RbSbClF<sub>3</sub> in P-1, triclinic; DFT-r2SCAN; average atomic basin volume of rubidium from Bader analysis 26.8 Å3; average atomic basin volume of antimony from Bader analysis 18.8 Å3; average atomic basin volume of chlorine from Bader analysis 35.1 Å3; average atomic basin volume of fluorine from Bader analysis 15.9 Å3
Ga<sub>3</sub>NiCo in Imma, orthorhombic; DFT-r2SCAN; average atomic basin volume of cobalt from Bader analysis 12.5 Å3; average atomic basin volume of nickel from Bader analysis 12.9 Å3; average atomic basin volume of gallium from Bader analysis 14.1 Å3
C2H3O3PPb in R-3; r²SCAN+rVV10; average atomic basin volume of lead from Bader analysis 24.4 Å3; average atomic basin volume of hydrogen from Bader analysis 7.2 Å3; average atomic basin volume of carbon from Bader analysis 14.9 Å3; average atomic basin volume of phosphorus from Bader analysis 3.4 Å3; average atomic basin volume of oxygen from Bader analysis 15.8 Å3
Ta<sub>2</sub>TiO<sub>6</sub> in C2/m, monoclinic; r²SCAN+U; average atomic basin volume of titanium from Bader analysis 8.0 Å3; average atomic basin volume of tantalum from Bader analysis 9.7 Å3; average atomic basin volume of oxygen from Bader analysis 12.7 Å3
V<sub>2</sub>Ba<sub>3</sub>N<sub>4</sub> in Imma, orthorhombic; DFT-r2SCAN; average atomic basin volume of barium from Bader analysis 33.7 Å3; average atomic basin volume of vanadium from Bader analysis 8.7 Å3; average atomic basin volume of nitrogen from Bader analysis 16.6 Å3
Sr2ZnAs2 in Ibam; r²SCAN+rVV10; average atomic basin volume of strontium from Bader analysis 20.4 Å3; average atomic basin volume of zinc from Bader analysis 14.4 Å3; average atomic basin volume of arsenic from Bader analysis 38.8 Å3
Sc<sub>8</sub>Ge<sub>3</sub>PSe<sub>4</sub> in R-3m, rhombohedral; DFT-r2SCAN; average atomic basin volume of scandium from Bader analysis 11.3 Å3; average atomic basin volume of germanium from Bader analysis 30.1 Å3; average atomic basin volume of phosphorus from Bader analysis 28.7 Å3; average atomic basin volume of selenium from Bader analysis 29.9 Å3
CoPbRb<sub>2</sub>O<sub>4</sub> in I-4, tetragonal; r²SCAN+U; average atomic basin volume of rubidium from Bader analysis 24.4 Å3; average atomic basin volume of lead from Bader analysis 18.9 Å3; average atomic basin volume of cobalt from Bader analysis 12.1 Å3; average atomic basin volume of oxygen from Bader analysis 16.7 Å3
AlPdCu<sub>2</sub> in F-43m, cubic; DFT-r2SCAN; average atomic basin volume of copper from Bader analysis 12.7 Å3; average atomic basin volume of palladium from Bader analysis 19.6 Å3; average atomic basin volume of aluminum from Bader analysis 6.8 Å3
RuCoSe<sub>2</sub> in P-4m2, tetragonal; r²SCAN+rVV10; average atomic basin volume of cobalt from Bader analysis 12.0 Å3; average atomic basin volume of ruthenium from Bader analysis 16.7 Å3; average atomic basin volume of selenium from Bader analysis 23.7 Å3
Mg2Pd3Al5 in Cmc21; DFT-r2SCAN; average atomic basin volume of magnesium from Bader analysis 5.9 Å3; average atomic basin volume of palladium from Bader analysis 32.1 Å3; average atomic basin volume of aluminum from Bader analysis 11.2 Å3
Nb<sub>6</sub>TeSe<sub>2</sub> in C2/m, monoclinic; r²SCAN+rVV10; average atomic basin volume of niobium from Bader analysis 16.8 Å3; average atomic basin volume of tellurium from Bader analysis 30.2 Å3; average atomic basin volume of selenium from Bader analysis 25.0 Å3
BiZr<sub>2</sub> in C2/m, monoclinic; DFT-r2SCAN; average atomic basin volume of zirconium from Bader analysis 20.6 Å3; average atomic basin volume of bismuth from Bader analysis 31.9 Å3
Ag<sub>2</sub>RhLa<sub>5</sub> in Pnma, orthorhombic; DFT-r2SCAN; average atomic basin volume of lanthanum from Bader analysis 27.6 Å3; average atomic basin volume of rhodium from Bader analysis 30.9 Å3; average atomic basin volume of silver from Bader analysis 34.9 Å3
TiRaTeO<sub>6</sub> in P-31c, trigonal; DFT-r2SCAN; average atomic basin volume of radium from Bader analysis 30.0 Å3; average atomic basin volume of titanium from Bader analysis 7.0 Å3; average atomic basin volume of tellurium from Bader analysis 8.7 Å3; average atomic basin volume of oxygen from Bader analysis 15.8 Å3
Ru<sub>5</sub>FeV<sub>6</sub> in Immm, orthorhombic; DFT-r2SCAN; average atomic basin volume of vanadium from Bader analysis 9.5 Å3; average atomic basin volume of iron from Bader analysis 12.9 Å3; average atomic basin volume of ruthenium from Bader analysis 17.8 Å3
Ba2CuSi2O7 in P-421m; DFT-r2SCAN; average atomic basin volume of barium from Bader analysis 24.7 Å3; average atomic basin volume of copper from Bader analysis 12.4 Å3; average atomic basin volume of silicon from Bader analysis 2.9 Å3; average atomic basin volume of oxygen from Bader analysis 16.3 Å3
AlNaFr<sub>2</sub>H<sub>6</sub> in Fm-3m, cubic; DFT-r2SCAN; average atomic basin volume of francium from Bader analysis 37.5 Å3; average atomic basin volume of sodium from Bader analysis 11.0 Å3; average atomic basin volume of aluminum from Bader analysis 5.0 Å3; average atomic basin volume of hydrogen from Bader analysis 12.8 Å3
Ni<sub>5</sub>HgBr<sub>12</sub> in C2/m, monoclinic; r²SCAN+U+rVV10; average atomic basin volume of mercury from Bader analysis 19.8 Å3; average atomic basin volume of nickel from Bader analysis 11.2 Å3; average atomic basin volume of bromine from Bader analysis 30.6 Å3
Al<sub>3</sub>CuIr<sub>2</sub>ZrHf<sub>2</sub> in Amm2, orthorhombic; DFT-r2SCAN; average atomic basin volume of hafnium from Bader analysis 13.5 Å3; average atomic basin volume of zirconium from Bader analysis 13.5 Å3; average atomic basin volume of iridium from Bader analysis 28.6 Å3; average atomic basin volume of copper from Bader analysis 24.1 Å3; average atomic basin volume of aluminum from Bader analysis 9.9 Å3
Ag<sub>6</sub>Ca<sub>2</sub>Sr in P6/mmm, hexagonal; DFT-r2SCAN; average atomic basin volume of strontium from Bader analysis 19.4 Å3; average atomic basin volume of calcium from Bader analysis 15.3 Å3; average atomic basin volume of silver from Bader analysis 28.3 Å3
ScYTe<sub>2</sub> in R3m, rhombohedral; r²SCAN+rVV10; average atomic basin volume of yttrium from Bader analysis 19.2 Å3; average atomic basin volume of scandium from Bader analysis 12.3 Å3; average atomic basin volume of tellurium from Bader analysis 38.4 Å3
V<sub>2</sub>NaK<sub>3</sub>O<sub>7</sub> in C2/m, monoclinic; DFT-r2SCAN; average atomic basin volume of potassium from Bader analysis 19.1 Å3; average atomic basin volume of sodium from Bader analysis 9.0 Å3; average atomic basin volume of vanadium from Bader analysis 7.6 Å3; average atomic basin volume of oxygen from Bader analysis 18.2 Å3
CrPtTe<sub>4</sub> in P2/m, monoclinic; r²SCAN+rVV10; average atomic basin volume of platinum from Bader analysis 20.8 Å3; average atomic basin volume of chromium from Bader analysis 12.2 Å3; average atomic basin volume of tellurium from Bader analysis 30.2 Å3
C<sub>34</sub>H<sub>8</sub>Cu<sub>4</sub>F<sub>20</sub> in P-1, triclinic; r²SCAN+rVV10; average atomic basin volume of copper from Bader analysis 16.8 Å3; average atomic basin volume of carbon from Bader analysis 8.6 Å3; average atomic basin volume of hydrogen from Bader analysis 6.5 Å3; average atomic basin volume of fluorine from Bader analysis 15.3 Å3
HgLu<sub>2</sub>O<sub>4</sub> in C2/m, monoclinic; DFT-r2SCAN; average atomic basin volume of lutetium from Bader analysis 11.9 Å3; average atomic basin volume of mercury from Bader analysis 21.1 Å3; average atomic basin volume of oxygen from Bader analysis 13.3 Å3
In (indium metal) in R-3m, rhombohedral; DFT-r2SCAN; average atomic basin volume of indium from Bader analysis 27.2 Å3
In<sub>2</sub>PbNaBr<sub>5</sub> in Cmc2<sub>1</sub>, orthorhombic; r²SCAN+rVV10; average atomic basin volume of sodium from Bader analysis 9.9 Å3; average atomic basin volume of lead from Bader analysis 26.1 Å3; average atomic basin volume of indium from Bader analysis 31.5 Å3; average atomic basin volume of bromine from Bader analysis 38.5 Å3
HfCrSe<sub>4</sub> in P2/m, monoclinic; r²SCAN+rVV10; average atomic basin volume of chromium from Bader analysis 10.5 Å3; average atomic basin volume of hafnium from Bader analysis 12.9 Å3; average atomic basin volume of selenium from Bader analysis 28.1 Å3
Rh<sub>2</sub>NbTi<sub>3</sub> in P4/mmm, tetragonal; DFT-r2SCAN; average atomic basin volume of titanium from Bader analysis 10.5 Å3; average atomic basin volume of niobium from Bader analysis 20.5 Å3; average atomic basin volume of rhodium from Bader analysis 20.7 Å3
Rh<sub>4</sub>Er<sub>5</sub>Ge<sub>10</sub> in P4/mbm, tetragonal; DFT-r2SCAN; average atomic basin volume of erbium from Bader analysis 15.9 Å3; average atomic basin volume of rhodium from Bader analysis 19.8 Å3; average atomic basin volume of germanium from Bader analysis 19.6 Å3
SrSnV2O8 in C2/c; DFT-r2SCAN; average atomic basin volume of strontium from Bader analysis 17.7 Å3; average atomic basin volume of tin from Bader analysis 9.7 Å3; average atomic basin volume of vanadium from Bader analysis 7.6 Å3; average atomic basin volume of oxygen from Bader analysis 16.7 Å3